First-principles data

r²SCAN predicts that tetragonal YLaN₂ [P4/mmm, #123] has a total magnetic moment per atom of 0.00 μ_B/atom. r²SCANh gives RaMoF6 [R-3m] (+2% biaxial strain in the (11-20) plane) a total magnetic moment per atom of 0.25 μ_B/atom. r²SCAN gives HfMnZn4 [F-43m] a total magnetic moment per atom of 0.00 μ_B/atom. r²SCAN predicts that tetragonal Ni₆SiS₂ [I4̄m2, #119] has a total magnetic moment per atom of 0.00 μ_B/atom. r²SCAN+rVV10 predicts that tetragonal ZrMgSe₃ [I4₁/amd, #141] has a total magnetic moment per atom of 0.00 μ_B/atom. r²SCAN predicts that cubic Al₂CoZr₃C [Fd3̄m, #227] has a total magnetic moment per atom of 0.00 μ_B/atom. GGA-PBEsol predicts that monoclinic Mn₂MgO₃ [C2/m, #12] has a total magnetic moment per atom of 0.00 μ_B/atom. r²SCAN predicts that tetragonal Pd₃Zr₂Sc [P4/mmm, #123] has a total magnetic moment per atom of 0.00 μ_B/atom. r²SCAN+U gives trigonal CsCrP₂O₈ [P3̄, #147] a total magnetic moment per atom of 0.08 μ_B/atom. GGA-PBEsol predicts that hexagonal GaNiZr [P6̄2m, #189] has a total magnetic moment per atom of 0.00 μ_B/atom. r²SCAN+rVV10 predicts that Tl3Bi2PuTe6 [C2/m] has a total magnetic moment per atom of 0.00 μ_B/atom. r²SCAN predicts that hexagonal Al₃Ti₂Zr₃ [P6₃/mcm, #193] has a total magnetic moment per atom of 0.00 μ_B/atom. r²SCAN gives rhombohedral IrRh₂MgO₆ [R3, #146] a total magnetic moment per atom of 0.00 μ_B/atom. r²SCAN+rVV10 predicts that rhombohedral ordered Bi₂Te₀.₅Se₂.₅ [R3̄m, #166] has a total magnetic moment per atom of 0.00 μ_B/atom. BEEF-vdW predicts that C14 YOs2 [P63/mmc] has a total magnetic moment per atom of 0.00 μ_B/atom. r²SCAN gives orthorhombic BiLaO₂ [Cccm, #66] a total magnetic moment per atom of 0.00 μ_B/atom. r²SCAN+rVV10 gives orthorhombic ordered Mg₀.₂₅Cd₀.₇₅S [Pmn2₁, #31] a total magnetic moment per atom of 0.00 μ_B/atom. r²SCAN predicts that tetragonal Ni₉CoFe₂ [P4/mmm, #123] has a total magnetic moment per atom of 1.23 μ_B/atom. r²SCAN predicts that Zr5NiZn4 [P4/mmm] has a total magnetic moment per atom of 0.00 μ_B/atom. r²SCAN gives orthorhombic Al₄Pt₅PdCe₂ [Cmmm, #65] (in the unit cell of Ca₂PdPt₅Al₄) a total magnetic moment per atom of 0.18 μ_B/atom. r²SCAN+U predicts that tetragonal Mn₄Sr₇O₁₅ [I4/mmm, #139] has a total magnetic moment per atom of 0.00 μ_B/atom. r²SCAN+U+rVV10 predicts that monoclinic InMnCaCl₅ [C2/c, #15] has a total magnetic moment per atom of 0.00 μ_B/atom. rev-vdW-DF2 predicts that orthorhombic IrSi₂ [Cmce, #64] has a total magnetic moment per atom of 0.00 μ_B/atom. r²SCAN gives trigonal TaCuBa₂S₆ [P3̄m1, #164] a total magnetic moment per atom of 0.00 μ_B/atom. r²SCAN+rVV10 predicts that triclinic Np₂I₈Br [P1, #1] has a total magnetic moment per atom of 0.09 μ_B/atom. r²SCAN+rVV10 predicts that monoclinic NpMn₂Tl₃Se₆ [C2/m, #12] has a total magnetic moment per atom of 1.00 μ_B/atom. r²SCAN gives triclinic VMg₄N₄ [P1̄, #2] a total magnetic moment per atom of 0.00 μ_B/atom. HSE06 predicts that cubic AlMn [Pm3̄m, #221] ((001)-plane biaxial strain: +2.4%, cell clamped out of plane) has a total magnetic moment per atom of 1.87 μ_B/atom. r²SCAN gives EuCu4As2 [R-3m] a total magnetic moment per atom of 0.98 μ_B/atom. r²SCAN gives monoclinic TiRhCoSe₄ [Cm, #8] a total magnetic moment per atom of 0.00 μ_B/atom. r²SCAN gives monoclinic MoNb₃N₆ [P2₁/m, #11] a total magnetic moment per atom of 0.00 μ_B/atom. r²SCAN gives orthorhombic Zn₈Pd₃La₃ [Immm, #71] a total magnetic moment per atom of 0.00 μ_B/atom.